[DFT-r2SCAN] Cu2As(101) slab [P4/nmm, tetragonal], terminated by Cu over Cu and As: surface formation energy = 0.7 J/m²
[DFT-r2SCAN] chalcopyrite cadmium tin phosphide(102) slab: surface formation energy = 0.7 J/m²
[DFT-r2SCAN] LiTh3SbO5(103) slab [P4/nmm, tetragonal]: surface formation energy = 1.0 J/m²
[DFT-r2SCAN] Tl2Pt3S4 [Fddd], (001) surface: surface formation energy = 0.1 J/m²
[DFT-r2SCAN] Cd2Sn2As3N(10-1) slab [C2, monoclinic]: surface formation energy = 0.6 J/m²
[DFT-r2SCAN] CuGePS [R3m], (11-20) surface, 5.6 Å film: surface formation energy = 0.7 J/m²
[DFT (LDA)] Ta5Mo2(0001) slab [R-3m, rhombohedral], 13.0-Å-thick slab (remark: doubtful: it includes the strain energy of another functional's geometry): surface formation energy = 3.5 J/m²
[r²SCAN+U] Ca2MnHfO6(010) slab [P21/c, monoclinic], terminated by O over O and Ca: surface formation energy = 1.5 J/m²